{"formula": "BrCl6Rb", "sg": "C2/m, no. 12", "xc": "r2SCAN+rVV10", "energy above hull [meV/atom]": 40, "cohesive energy [eV/atom]": 1.97, "density [g/cm³]": 2.55}